Simulation summary

Formula & Symmetry & System & Theory & Remark & Result \\
\hline
cesium cadmium selenide Cs2CdSe2 & Ibam & - & LC-ωPBE+SOC & - & highest Γ-point phonon frequency of the simulation cell 199.9 1/cm \\
vanadium iron antimonide VFeSb & F-43m & - & DFT (r2SCAN) & - & highest Γ-point phonon frequency of the simulation cell 333.3 1/cm \\
NaCl (sodium chloride) & P63/mmc & - & DFT (r2SCAN) & - & highest Γ-point phonon frequency of the simulation cell 208.9 1/cm \\
intermetallic FeIr3 & P4/mmm & +1.2% biaxial strain in the (110) plane & PET-OMat-S (machine-learned potential) & - & highest Γ-point phonon frequency of the simulation cell 217.7 1/cm; ΔE vs. the undeformed cell 6.410 meV per atom; average in-plane stress (tensile positive) 6.153 GPa \\
CuHg2GaTeS3 & P1 & - & DFT (r2SCAN) & - & highest Γ-point phonon frequency of the simulation cell 325.7 1/cm; enthalpy of mixing ΔH_mix from the I-4 end members CuHg2GaTe4 and CuHg2GaS4 23.09 meV per atom \\
intermetallic Ta2W2Cu & I4/mmm & - & MACE-MPA-0 (machine-learned potential) & - & highest Γ-point phonon frequency of the simulation cell 168.8 1/cm \\
wurtzite MgO & P63mc & - & DFT (PBEsol) & - & highest Γ-point phonon frequency of the simulation cell 526.0 1/cm \\
silver cobalt iodide AgCoI4 & C2 & - & PET-OMat-S (machine-learned potential) & - & highest Γ-point phonon frequency of the simulation cell 222.1 1/cm \\
gold aluminum selenide AuAlSe2 & I-42d & - & DFT (PBEsol) & - & highest Γ-point phonon frequency of the simulation cell 344.0 1/cm \\
RbScGeBr6 & P312 & - & r2SCAN+D3(BJ) & - & highest Γ-point phonon frequency of the simulation cell 254.4 1/cm \\
zinc-blende ZnTe & - & - & DFT (r2SCAN) & - & highest Γ-point phonon frequency of the simulation cell 180.1 1/cm \\
molybdenum tungsten boride MoW2B6 & R-3m & - & PET-MAD-S 1.6 (machine-learned potential) & doubtful: the cells may differ in a second way, such as a distortion that only some of them made, so their differences needn't come from the stated change & highest Γ-point phonon frequency of the simulation cell 838.8 1/cm \\
MgHfO3 & Cmcm & - & DFT (r2SCAN) & - & highest Γ-point phonon frequency of the simulation cell 702.2 1/cm \\
molybdenum tungsten oxide Mo3WO8 & Pm-3m & - & DFT (r2SCAN) & doubtful: the cells may be in different spin or electronic states, so their differences needn't come from the stated change & highest Γ-point phonon frequency of the simulation cell 693.9 1/cm \\
SrBrI & P4/nmm & - & DFT (PBEsol) & - & highest Γ-point phonon frequency of the simulation cell 155.7 1/cm \\